Q: What does DFT (r2SCAN) give for the sodium lutetium zinc fluoride NaLuZn2F8 (space group I422)?
A: The mean Bader basin volume (Na) is 7.7 Å³, the mean Bader basin volume (Lu) is 11.1 Å³, the mean Bader basin volume (Zn) is 9.5 Å³ and the mean Bader basin volume (F) is 13.3 Å³.

Q: What does DFT (r2SCAN) give for the Sc-Cu compound Sc2Cu (space group Cmcm)?
A: The mean Bader basin volume (Sc) is 14.9 Å³ and the mean Bader basin volume (Cu) is 26.0 Å³.

Task: estimate the r²SCAN+rVV10 result for the lithium cerium tin chloride Li2CeSnCl8 (space group P-1).
Answer: mean Bader basin volume (Li) 3.7 Å³, mean Bader basin volume (Ce) 17.9 Å³, mean Bader basin volume (Sn) 21.5 Å³ and mean Bader basin volume (Cl) 33.9 Å³

Q: What does r²SCAN+rVV10 give for SiOF2 (space group Pbcm)?
A: The mean Bader basin volume (Si) is 2.7 Å³, the mean Bader basin volume (O) is 17.2 Å³ and the mean Bader basin volume (F) is 16.0 Å³.

Task: estimate the DFT (r2SCAN) result for the La-Ag-In compound La3AgIn2 (space group P-3m1).
Answer: mean Bader basin volume (La) 26.2 Å³, mean Bader basin volume (Ag) 30.7 Å³ and mean Bader basin volume (In) 36.1 Å³

Task: estimate the DFT (r2SCAN) result for the lithium manganese nitride Li7MnN4 (space group P4_2/nmc).
Answer: mean Bader basin volume (Li) 3.0 Å³, mean Bader basin volume (Mn) 8.5 Å³ and mean Bader basin volume (N) 19.3 Å³

Q: What does r²SCAN+rVV10 give for niobium triselenide (space group P2_1/m)?
A: The mean Bader basin volume (Nb) is 12.8 Å³ and the mean Bader basin volume (Se) is 24.9 Å³.

Task: estimate the DFT (r2SCAN) result for Sc6AsSe5 (space group C2/m).
Answer: mean Bader basin volume (Sc) 11.5 Å³, mean Bader basin volume (As) 29.6 Å³ and mean Bader basin volume (Se) 29.4 Å³

Task: estimate the r²SCAN+rVV10 result for the potassium copper mercury chloride K2Cu2HgCl6 (space group C2/m).
Answer: mean Bader basin volume (K) 22.5 Å³, mean Bader basin volume (Cu) 15.3 Å³, mean Bader basin volume (Hg) 20.5 Å³ and mean Bader basin volume (Cl) 30.9 Å³

Q: What does r²SCAN+U give for K2Mn3V2O8(CO3) (space group P6_3/m)?
A: The mean Bader basin volume (K) is 18.9 Å³, the mean Bader basin volume (Mn) is 9.9 Å³, the mean Bader basin volume (V) is 7.6 Å³, the mean Bader basin volume (C) is 3.5 Å³ and the mean Bader basin volume (O) is 15.3 Å³.

Task: estimate the DFT (r2SCAN) result for the La-Mg-Ni compound LaMg14Ni (space group Amm2).
Answer: mean Bader basin volume (La) 29.6 Å³, mean Bader basin volume (Mg) 19.7 Å³ and mean Bader basin volume (Ni) 46.9 Å³

Task: estimate the r²SCAN+rVV10 result for the potassium mercury tin iodide K2HgSnI6 (space group R3).
Answer: mean Bader basin volume (K) 23.4 Å³, mean Bader basin volume (Hg) 29.4 Å³, mean Bader basin volume (Sn) 26.7 Å³ and mean Bader basin volume (I) 54.5 Å³

Q: What does DFT (r2SCAN) give for the Ba-Sr-Pt compound Ba6Sr3Pt (space group Cmcm)?
A: The mean Bader basin volume (Ba) is 53.7 Å³, the mean Bader basin volume (Sr) is 69.1 Å³ and the mean Bader basin volume (Pt) is 50.3 Å³.

Task: estimate the r²SCAN+rVV10 result for Tl2TeAt4 (space group I4/mmm).
Answer: mean Bader basin volume (Tl) 32.7 Å³, mean Bader basin volume (Te) 41.8 Å³ and mean Bader basin volume (At) 48.8 Å³

Task: estimate the DFT (r2SCAN) result for the yttrium rhodium zinc boride Y2Rh4Zn2B (space group I4/mmm).
Answer: mean Bader basin volume (Y) 13.3 Å³, mean Bader basin volume (Rh) 19.4 Å³, mean Bader basin volume (Zn) 13.5 Å³ and mean Bader basin volume (B) 8.1 Å³

Q: What does DFT (r2SCAN) give for the lanthanum cobalt boride La3Co13B2 (space group P6/mmm)?
A: The mean Bader basin volume (La) is 19.1 Å³, the mean Bader basin volume (Co) is 13.0 Å³ and the mean Bader basin volume (B) is 8.4 Å³.

Q: What does DFT (r2SCAN) give for the Hf-Pd-Au compound HfPd6Au2 (space group C2/m)?
A: The mean Bader basin volume (Hf) is 12.2 Å³, the mean Bader basin volume (Pd) is 15.8 Å³ and the mean Bader basin volume (Au) is 18.0 Å³.

Q: What does DFT (r2SCAN) give for the cerium rhenium boride CeReB4 (space group Pbam)?
A: The mean Bader basin volume (Ce) is 16.2 Å³, the mean Bader basin volume (Re) is 14.5 Å³ and the mean Bader basin volume (B) is 8.3 Å³.

Q: What does r²SCAN+rVV10 give for the potassium lanthanum cerium sulfide K3La3CeS8 (space group R-3m)?
A: The mean Bader basin volume (K) is 21.9 Å³, the mean Bader basin volume (La) is 21.6 Å³, the mean Bader basin volume (Ce) is 18.6 Å³ and the mean Bader basin volume (S) is 36.2 Å³.

Q: What does DFT (r2SCAN) give for NbNi3Si2 (space group C2/m)?
A: The mean Bader basin volume (Nb) is 14.2 Å³, the mean Bader basin volume (Ni) is 12.1 Å³ and the mean Bader basin volume (Si) is 12.0 Å³.

Q: What does DFT (r2SCAN) give for the Ca-Y-Pd compound CaY4Pd15 (space group P4/mmm)?
A: The mean Bader basin volume (Ca) is 11.5 Å³, the mean Bader basin volume (Y) is 13.2 Å³ and the mean Bader basin volume (Pd) is 18.6 Å³.

Task: estimate the DFT (r2SCAN) result for the Co-Rh-Pt compound Co2Rh3Pt2 (space group Cmmm).
Answer: mean Bader basin volume (Co) 10.0 Å³, mean Bader basin volume (Rh) 14.3 Å³ and mean Bader basin volume (Pt) 16.9 Å³

Q: What does r²SCAN+rVV10 give for the rubidium lithium platinum bromide RbLiPtBr6 (space group P312)?
A: The mean Bader basin volume (Rb) is 29.3 Å³, the mean Bader basin volume (Li) is 3.7 Å³, the mean Bader basin volume (Pt) is 16.1 Å³ and the mean Bader basin volume (Br) is 36.6 Å³.

Task: estimate the DFT (r2SCAN) result for La5Au2In (space group I4/mcm).
Answer: mean Bader basin volume (La) 27.7 Å³, mean Bader basin volume (Au) 34.0 Å³ and mean Bader basin volume (In) 43.0 Å³

Q: What does DFT (r2SCAN) give for MgIn4 (space group P4/mmm)?
A: The mean Bader basin volume (Mg) is 8.5 Å³ and the mean Bader basin volume (In) is 28.7 Å³.

Q: What does DFT (r2SCAN) give for the platinum copper germanide Pt4Cu3Ge (space group I4/mmm)?
A: The mean Bader basin volume (Pt) is 17.1 Å³, the mean Bader basin volume (Cu) is 10.1 Å³ and the mean Bader basin volume (Ge) is 11.2 Å³.

Task: estimate the DFT (r2SCAN) result for the Pt-Zn compound PtZn2 (space group Cmcm).
Answer: mean Bader basin volume (Pt) 19.4 Å³ and mean Bader basin volume (Zn) 11.4 Å³

Q: What does r²SCAN+U+rVV10 give for MgV6O5F19 (space group P1)?
A: The mean Bader basin volume (Mg) is 4.9 Å³, the mean Bader basin volume (V) is 6.5 Å³, the mean Bader basin volume (O) is 14.0 Å³ and the mean Bader basin volume (F) is 14.2 Å³.

Q: What does DFT (r2SCAN) give for the Mn-Rh-Pt compound Mn2Rh3Pt4 (space group C2/m)?
A: The mean Bader basin volume (Mn) is 9.7 Å³, the mean Bader basin volume (Rh) is 14.5 Å³ and the mean Bader basin volume (Pt) is 16.9 Å³.

Q: What does DFT (r2SCAN) give for ordered BaIn0.25Ga0.75 (space group Pmm2)?
A: The mean Bader basin volume (Ba) is 34.4 Å³, the mean Bader basin volume (In) is 43.4 Å³ and the mean Bader basin volume (Ga) is 38.3 Å³.

Q: What does r²SCAN+rVV10 give for Rb3HgGe2Br9 (space group P-3m1)?
A: The mean Bader basin volume (Rb) is 31.7 Å³, the mean Bader basin volume (Hg) is 20.6 Å³, the mean Bader basin volume (Ge) is 16.2 Å³ and the mean Bader basin volume (Br) is 38.3 Å³.

Task: estimate the DFT (r2SCAN) result for AgPdO(PO4) (space group P-1).
Answer: mean Bader basin volume (Ag) 17.1 Å³, mean Bader basin volume (Pd) 11.5 Å³, mean Bader basin volume (P) 2.9 Å³ and mean Bader basin volume (O) 12.6 Å³